PBEsol run on PdCuSnBi (P3m1) finished: unit-cell volume = 81.27 Å³, number of atoms in the cell = 4
r²SCAN run on La3Cu2Ge4 (P-62m) finished: unit cell volume (9 atoms) = 202.0 Å³, volume per atom = 22.45 Å³